{"compound": "B₇P₂Bi₃Sb₂", "space_group": "R3m", "method": "DFT-r2SCAN", "unit cell volume (hexagonal axes) [Å³]": 724.8, "number of formula units Z": 3}